First-principles data

B₃SbP₄ (#115)
functional: GFN1-xTB (tight binding)
volume of the conventional unit cell (8 atoms): 115.1 Å³
volume per atom: 14.39 Å³

Zr₂NbC₂N (#164)
functional: PET-OMAD-S (machine-learned potential)
cell volume V: 70.87 Å³
number of atoms in the cell: 6

iron chromium sulfide FeCr₃S₆ (#11)
functional: DFT (r2SCAN)
cell volume V (20 atoms): 369.6 Å³

Pb3SnTe4 (Cmmm)
functional: DFT (LDA)
cell volume V: 507.2 Å³
number of atoms in the cell: 16
volume per atom: 31.70 Å³

Ba-Au-In compound Ba₅AuIn₄ (#123)
functional: DFT (r2SCAN)
unit cell volume: 371.9 Å³
number of atoms in the cell: 10

Y-Pd-In compound Y₃Pd₂In₃ (#189)
functional: DFT (r2SCAN)
conventional cell volume (8 atoms): 186.8 Å³
volume per atom: 23.35 Å³

Ta-Nb-W compound Ta₄Nb₃W (#123)
functional: PET-OMAD-S (machine-learned potential)
volume of the unit cell (Z = 1): 138.7 Å³
volume per atom: 17.34 Å³

AlB₃Sb₃As (#6)
functional: r2SCAN+SOC
volume of the conventional unit cell (Z = 1): 155.7 Å³

silver copper molybdenum oxide AgCu₁₅Mo₈O₃₂ (#5)
functional: r2SCANh
cell volume V: 1546 Å³
number of atoms in the cell: 112
volume per atom: 13.80 Å³

TiHf8 (P6/mmm)
functional: PET-OMAD-S (machine-learned potential)
unit cell volume: 188.8 Å³
number of formula units Z: 1

CoCu3 (P-6m2)
functional: MACE-MPA-0 (machine-learned potential)
volume of the conventional unit cell: 46.82 Å³
number of atoms in the cell: 4

A15 Nb₃In
functional: SevenNet-l3i5 (machine-learned potential)
volume of the conventional unit cell (8 atoms): 152.3 Å³

Si₂H₃IF₄ (#160)
functional: r2SCAN+D4
cell volume V (hexagonal axes): 597.3 Å³
number of atoms in the cell: 30

Sr-Mg-In compound Sr₂MgIn₃ (#69)
functional: DFT (r2SCAN)
cell volume V: 1454 Å³
number of formula units Z: 8
volume per atom: 30.29 Å³

Heusler Ni₂TiGa
functional: PET-OMat (a learned potential that was trained on PBE), at its own relaxed structure and not DFT's
cell volume V (16 atoms): 203.5 Å³

hafnium zirconium niobium antimonide HfZrNbSb (#139)
functional: SevenNet-l3i5 (machine-learned potential)
unit-cell volume (Z = 4): 343.3 Å³
volume per atom: 21.46 Å³